Calculated properties

* Na2MgSn (P63/mmc), temperature: 600, bands: hse06, carriers: holes, doping: 19: AMSET without the carriers' screening of phonons (r2SCAN's bands fitted to HSE06's, with spin-orbit coupling) thermoelectric power from AMSET for 10¹⁹ holes/cm³ at 600 K 66 μV K⁻¹, (S²σ)_max for hole doping (AMSET, T = 600 K) 19.8 μW/(cm K²), peak thermoelectric power factor (PF) for holes along the most favorable axis calculated with AMSET at 600 K 29.2 μW/(cm K²), ratio of the maximum p-type power factor along the best axis to the worst-axis power factor at the same carrier concentration (AMSET, 600 K) 1000, dimensionless figure of merit at 600 K, optimized over hole concentration, for an assumed phonon thermal conductivity 0.55